Q: What does r²SCAN+rVV10 give for InSb4Te7 [#164]?
A: The energy above hull is 19 meV/atom, the cohesive energy is 2.78 eV/atom, the states at Fermi level is 0.26 per eV per atom, the unenhanced Sommerfeld coefficient is 7.3 mJ/(mol K²), the density is 6.43 g/cm³ and the formation energy with spin-orbit coupling is -0.159 eV/atom.

Task: estimate the r²SCAN result for BaNi2P2 [#70].
Answer: energy above hull 29 meV/atom, cohesive energy 4.48 eV/atom, states at Fermi level 0.60 per eV per atom, unenhanced Sommerfeld coefficient 7.10 mJ/(mol K²) and density 5.82 g/cm³

Q: What does r²SCAN give for Mg3ZrNi8 [#156]?
A: The energy above hull is 18 meV/atom, the cohesive energy is 4.26 eV/atom, the states at Fermi level is 0.72 per eV per atom, the unenhanced Sommerfeld coefficient is 20.3 mJ/(mol K²) and the density is 6.76 g/cm³.

Task: estimate the r²SCAN result for BaRhAl2 [#63].
Answer: energy above hull 61 meV/atom, cohesive energy 4.32 eV/atom, states at Fermi level 0.48 per eV per atom, unenhanced Sommerfeld coefficient 4.56 mJ/(mol K²) and density 5.11 g/cm³